trigonal Ca₃Se₂Te in P3̄m1 by DFT (PBEsol) => minimum optical phonon frequency ω_min at the Γ point (imaginary modes negative) 82.74 cm⁻¹, mean high-frequency relative permittivity 6.323, orientationally averaged refractive index in the long-wavelength limit 2.515, refractive index difference ne − no -0.023
tetragonal YScAuAg in P4mm by DFT (PBEsol) => minimum optical phonon frequency ω_min at the Γ point (imaginary modes negative) 73.97 cm⁻¹, e-ph resistivity at 300 K (I ∥ c) 45.64 μΩ·cm, λ 0.495, 300 K electron mean free path 4.154 nm
tetragonal AlP (aluminium phosphide) in P4₂/mnm, ε_[001] = +1.5%, uniaxial by DFT (PBEsol) => minimum optical phonon frequency ω_min at the Γ point (imaginary modes negative) 38.89 cm⁻¹, Tr(κL)/3 at 300 K 39.05 W/(m K), lattice thermal conductivity κ⊥ (normal to c) at 300 K 32.98 W/(m K), c-axis phonon thermal conductivity κph at T = 300 K 51.20 W/(m K), directionally averaged lattice thermal conductivity at 300 K without isotope scattering 39.05 W/(m K) [experimental value: unstrained AlP (cubic, F-43m): thermal conductivity = 92 W/(m K); unstrained AlP (sphalerite, F-43m): thermal conductivity = 92 W/(m K) (300 K); unstrained AlP (zincblende, F-43m): thermal conductivity = 90 W/(m K) (298 K)]
tetragonal BaAgSn₃ in I4mm, lattice parameters set to BaCuSn₃ values by DFT (PBEsol) => minimum optical phonon frequency ω_min at the Γ point (imaginary modes negative) 56.09 cm⁻¹
cubic Hf₄N in Pm3̄m, [001] axis strained by -2.25%, remaining dimensions unchanged by hybrid DFT (HSE06) => minimum optical phonon frequency ω_min at the Γ point (imaginary modes negative) 87.95 cm⁻¹
tetragonal RuO₂ (ruthenium oxide) in P4₂/mnm, biaxially strained by -1.5% in the (001) plane by PET-OMat-S (machine-learned potential) => minimum optical phonon frequency ω_min at the Γ point (imaginary modes negative) 194.1 cm⁻¹
cubic NaSrSb in F4̄3m by PBEsol+D3 => minimum optical phonon frequency ω_min at the Γ point (imaginary modes negative) 130.0 cm⁻¹
hexagonal SrAgSi in P6₃/mmc by DFT (PBEsol) => minimum optical phonon frequency ω_min at the Γ point (imaginary modes negative) 68.28 cm⁻¹, phonon-limited in-plane resistivity ρab at 300 K 24.16 μΩ·cm, e-ph resistivity at 300 K (I ∥ c) 261.0 μΩ·cm, λ 0.514, 300 K electron mean free path 4.642 nm
alpha-titanium, [112̄0], [11̄00] shear strain component = +4.5% by DFT-LDA => minimum optical phonon frequency ω_min at the Γ point (imaginary modes negative) 107.4 cm⁻¹
cubic K₂PdF₆ (potassium hexafluoropalladate(IV)) in Fm3̄m by DFT (PBEsol) => minimum optical phonon frequency ω_min at the Γ point (imaginary modes negative) 17.08 cm⁻¹, mean high-frequency relative permittivity 2.368, orientationally averaged refractive index in the long-wavelength limit 1.539, refractive index difference ne − no 0.000
Li6SbO5I in F-43m, on the lattice of Li6PO5I by DFT (PBEsol) => minimum optical phonon frequency ω_min at the Γ point (imaginary modes negative) 83.28 cm⁻¹, mean high-frequency relative permittivity 3.813, orientationally averaged refractive index in the long-wavelength limit 1.953, refractive index difference ne − no 0.000
cubic LiAsF₆ (lithium hexafluoroarsenate(V)) in Fm3̄m by hybrid DFT (HSE06) => minimum optical phonon frequency ω_min at the Γ point (imaginary modes negative) -40.73 cm⁻¹
Ba2N2Cl in C2/c by DFT (PBEsol) => minimum optical phonon frequency ω_min at the Γ point (imaginary modes negative) 64.20 cm⁻¹
MgY2N in P63/mmc by PET-OMat-S (machine-learned potential) => minimum optical phonon frequency ω_min at the Γ point (imaginary modes negative) 26.02 cm⁻¹
rhombohedral NaVCl₆ in R3̄ by BEEF-vdW => minimum optical phonon frequency ω_min at the Γ point (imaginary modes negative) 50.65 cm⁻¹
rhombohedral Cd₇Se₅Te₂ in R3m by DFT (PBEsol) => minimum optical phonon frequency ω_min at the Γ point (imaginary modes negative) 16.96 cm⁻¹, Tr(κL)/3 at 300 K 4.024 W/(m K), lattice thermal conductivity κ⊥ (normal to c) at 300 K 4.041 W/(m K), directionally averaged lattice thermal conductivity at 300 K without isotope scattering 4.077 W/(m K)
rhombohedral Nb₂Ru₃Sn₂ in R3m by DFT (PBEsol) => minimum optical phonon frequency ω_min at the Γ point (imaginary modes negative) 114.9 cm⁻¹
orthorhombic HfMoN₂ in Pnnm by PET-MAD-S 1.6 (machine-learned potential) => minimum optical phonon frequency ω_min at the Γ point (imaginary modes negative) 69.16 cm⁻¹
hexagonal CaCdSn in P6₃mc, lattice parameters set to SrCdSn values by DFT (PBEsol) => minimum optical phonon frequency ω_min at the Γ point (imaginary modes negative) 62.99 cm⁻¹
tetragonal Rb₂NaInF₆ in I4/m by DFT (PBEsol) => minimum optical phonon frequency ω_min at the Γ point (imaginary modes negative) 17.71 cm⁻¹
tetragonal ordered Ga₀.₂₅Al₀.₇₅P₀.₅Sb₀.₅ in P4̄m2 by DFT (PBEsol) => minimum optical phonon frequency ω_min at the Γ point (imaginary modes negative) 49.75 cm⁻¹
triclinic C₂₀H₁₄F₄O₄ in P1̄, under 0.5 GPa by rVV10 => minimum optical phonon frequency ω_min at the Γ point (imaginary modes negative) 37.17 cm⁻¹
K2AuI in Fm-3m by DFT (PBEsol) => minimum optical phonon frequency ω_min at the Γ point (imaginary modes negative) 45.02 cm⁻¹, mean high-frequency relative permittivity 4.463, orientationally averaged refractive index in the long-wavelength limit 2.112, refractive index difference ne − no 0.000
In2SeMoO8 in Cmmm by DFT (r2SCAN) (remark: doubtful) => minimum optical phonon frequency ω_min at the Γ point (imaginary modes negative) -545.7 cm⁻¹